Rh2FeGa (P4/mmm, #123) was studied in r2SCAN, where its spontaneous magnetization equals 0.97 T and its degree of spin polarisation at the Fermi energy equals -43 %.

Within r2SCAN, Ni2Pd3Pt2 (C2/m) is found to have a spontaneous magnetization of 0.44 T and a degree of spin polarisation at the Fermi energy of -44 %.

Cu4CrS4 (I-42m, #121) was studied in r2SCAN, where its spontaneous magnetization equals 0.15 T and its degree of spin polarisation at the Fermi energy equals 100 %.

C12H12CoO6 (P21/c, #14) was studied in r²SCAN+rVV10, where its spontaneous magnetization equals 0.12 T.

Within r²SCAN+U, NaMgUCl6 (P-31c, #163) is found to have a spontaneous magnetization of 0.14 T.

Eu4Mg3H14 (P-62m) was studied in r2SCAN, where its spontaneous magnetization equals 1.31 T.

Within r²SCAN+rVV10, C11H9CuN2O6P (P-1, #2) is found to have a spontaneous magnetization of 0.040 T.

Within r²SCAN+rVV10, C6H6N4NiS2 (P212121, #19) is found to have a spontaneous magnetization of 0.10 T.